DFT results

When Y4Te4O26S4 [No. 2] is calculated with r²SCAN, the mean Y Bader volume is 12.6 Å^3, the mean Te Bader volume is 20.0 Å^3, the mean S Bader volume is 3.4 Å^3 and the mean O Bader volume is 16.5 Å^3. When Al3AgLa3 [No. 12] is calculated with r²SCAN, the mean La Bader volume is 26.1 Å^3, the mean Ag Bader volume is 27.7 Å^3 and the mean Al Bader volume is 25.5 Å^3. We ran r²SCAN on TiZrSi [No. 129] and found that its mean Zr Bader volume is 15.9 Å^3, its mean Ti Bader volume is 12.6 Å^3 and its mean Si Bader volume is 24.6 Å^3. When Rh4AsP [R-3m] is calculated with r²SCAN, the mean Rh Bader volume is 15.7 Å^3, the mean As Bader volume is 13.1 Å^3 and the mean P Bader volume is 11.9 Å^3. When V8Ti5 [No. 166] is calculated with r²SCAN, the mean Ti Bader volume is 13.1 Å^3 and the mean V Bader volume is 16.4 Å^3. We ran r²SCAN on BiAg3F7 [No. 8] and found that its mean Ag Bader volume is 18.9 Å^3, its mean Bi Bader volume is 17.6 Å^3 and its mean F Bader volume is 14.0 Å^3. When InIrBa3 [No. 14] is calculated with r²SCAN, the mean Ba Bader volume is 35.7 Å^3, the mean Ir Bader volume is 33.9 Å^3 and the mean In Bader volume is 55.9 Å^3. We ran r²SCAN on Ag8Se [I4/mmm] and found that its mean Ag Bader volume is 17.4 Å^3 and its mean Se Bader volume is 21.3 Å^3.